{"formula": "Nb-Mo-Cr compound Nb4Mo3Cr", "sg": "P4/mmm", "xc": "DFT-r2SCAN", "product of resistivity and electron mean free path along the least favourable axis [×10⁻¹⁶ Ω m²]": 12.5}